triclinic C6H8N3O9PPb (space group No. 2) by r2SCAN+rVV10 => energy above hull 441 meV/atom, cohesive energy 4.58 eV/atom, density 2.83 g/cm³, formation energy with spin-orbit coupling -0.584 eV/atom
CsKMgH4 (space group Cmcm) by r²SCAN => energy above hull 21 meV/atom, cohesive energy 2.12 eV/atom, density 2.64 g/cm³
BaFe2F7 (space group P-1) by r2SCAN+U => energy above hull 7 meV/atom, density 4.71 g/cm³
CaZnSiO4 (space group Cmcm) by r²SCAN => energy above hull 54 meV/atom, cohesive energy 5.55 eV/atom, density 3.90 g/cm³
triclinic KCmCl4 (space group No. 2) by r2SCAN+rVV10 => energy above hull 28 meV/atom, cohesive energy 4.25 eV/atom, density 4.26 g/cm³, net moment 0.00 μB per formula unit, formation energy with spin-orbit coupling -2.513 eV/atom
trigonal Ba3Ge2NiO8 (space group No. 164) by r2SCAN+U => energy above hull 31 meV/atom, density 5.93 g/cm³
triclinic O3V2 (space group No. 1) by r2SCAN+U => energy above hull 65 meV/atom, density 5.15 g/cm³ [measured: O3V2 (corundum, R-3c): density 4.87 g/cm³ (given as specific gravity)]
kappa-Na2O5Si2 by r²SCAN => energy above hull 0.0 meV/atom, cohesive energy 5.58 eV/atom, density 2.60 g/cm³ [measured: Na2O5Si2 (natrosilite (β), P21/c): density 2.51 g/cm³ (calculated from X-ray cell)]
BaZn2(PO4)2 (space group P21/c) by r²SCAN => energy above hull 0.0 meV/atom, cohesive energy 5.16 eV/atom, density 3.96 g/cm³
rhombohedral Cl8Mn3Sn (space group No. 166) by r2SCAN+U+rVV10 => energy above hull 47 meV/atom, density 3.19 g/cm³, formation energy with spin-orbit coupling -1.461 eV/atom
tetragonal Br4PbZn (space group No. 141) by r2SCAN+rVV10 => energy above hull 58 meV/atom, cohesive energy 2.76 eV/atom, density 4.97 g/cm³, formation energy with spin-orbit coupling -0.923 eV/atom
tetragonal AgF6Hg2 (space group No. 136) by r²SCAN => energy above hull 56 meV/atom, cohesive energy 2.47 eV/atom, density 7.24 g/cm³, formation energy with spin-orbit coupling -1.456 eV/atom
Y3AlO6 (space group R-3) by r²SCAN => energy above hull 59 meV/atom, cohesive energy 7.00 eV/atom, density 4.96 g/cm³
NaU3O8 (space group P-62m) by r2SCAN+U => energy above hull 16 meV/atom, density 8.26 g/cm³
monoclinic CoMg5O6 (space group No. 12) by r2SCAN+U => energy above hull 2 meV/atom, density 4.09 g/cm³
CsYSnTe3 (space group P21/m) by r2SCAN+rVV10 => energy above hull 6 meV/atom, cohesive energy 3.89 eV/atom, density 4.99 g/cm³, formation energy with spin-orbit coupling -1.196 eV/atom
orthorhombic Cs2Se3V (space group No. 63) by r2SCAN+rVV10 => energy above hull 22 meV/atom, cohesive energy 3.71 eV/atom, density 4.57 g/cm³
MgZnTe2 (space group Cm) by r2SCAN+rVV10 => energy above hull 23 meV/atom, cohesive energy 2.89 eV/atom, density 4.66 g/cm³, formation energy with spin-orbit coupling -0.749 eV/atom
rhombohedral FrSe2Y (space group No. 166) by r2SCAN+rVV10 => energy above hull 0.0 meV/atom, density 5.95 g/cm³, formation energy with spin-orbit coupling -2.002 eV/atom
trigonal HfInNbO6 (space group No. 163) by r²SCAN => energy above hull 101 meV/atom, cohesive energy 6.42 eV/atom, density 7.22 g/cm³, formation energy with spin-orbit coupling -2.838 eV/atom
monoclinic CdCsI4Rb (space group No. 11) by r2SCAN+rVV10 => energy above hull 5 meV/atom, cohesive energy 2.57 eV/atom, density 4.31 g/cm³, formation energy with spin-orbit coupling -1.308 eV/atom
rhombohedral Cl3InSn (space group No. 148) by r2SCAN+rVV10 => energy above hull 60 meV/atom, cohesive energy 3.12 eV/atom, density 3.73 g/cm³, formation energy with spin-orbit coupling -1.100 eV/atom
Sr2CrSnO6 (space group C2/m) by r2SCAN+U => energy above hull 51 meV/atom, density 6.00 g/cm³, formation energy with spin-orbit coupling -2.564 eV/atom
monoclinic O9P2Sn4 (space group No. 14) by r²SCAN => energy above hull 2 meV/atom, cohesive energy 4.94 eV/atom, density 4.63 g/cm³, formation energy with spin-orbit coupling -1.905 eV/atom
Bi3FeMo2O12 (space group C2/c) by r2SCAN+U => energy above hull 0.0 meV/atom, density 7.11 g/cm³, formation energy with spin-orbit coupling -1.658 eV/atom [measured: Bi3FeMo2O12 (phase not stated): density 7.16 g/cm³ (monoclinic, Fe and Mo ordered, powder X-ray diffraction)]
BaSe (space group Pm-3m) by r2SCAN+rVV10 => energy above hull 154 meV/atom, cohesive energy 4.70 eV/atom, density 5.82 g/cm³ [measured: BaSe (B1, Fm-3m): density 5.02 g/cm³; BaSe (Fm-3m): cohesive energy 800 kJ/mol, or 4.15 eV per atom (heats of formation)]
triclinic Na4O5Se (space group No. 2) by r²SCAN => energy above hull 0.0 meV/atom, cohesive energy 3.59 eV/atom, density 3.45 g/cm³
orthorhombic CaFeGaO4 (space group No. 63) by r2SCAN+U => energy above hull 73 meV/atom, density 4.20 g/cm³
monoclinic F10Se2Sr (space group No. 15) by r2SCAN+rVV10 => energy above hull 0.0 meV/atom, cohesive energy 3.65 eV/atom, density 4.28 g/cm³
orthorhombic GaO5ScSr2 (space group No. 36) by r²SCAN => energy above hull 64 meV/atom, cohesive energy 5.75 eV/atom, density 5.01 g/cm³
trigonal CsF6TlZr (space group No. 149) by r²SCAN => energy above hull 51 meV/atom, cohesive energy 4.90 eV/atom, density 4.21 g/cm³, formation energy with spin-orbit coupling -3.354 eV/atom
orthorhombic Fe3O4 (space group No. 74) by r2SCAN+U => energy above hull 0.0 meV/atom, density 5.11 g/cm³ [measured: Fe3O4 (Fd-3m): density 5.2 g/cm³ (293 K)]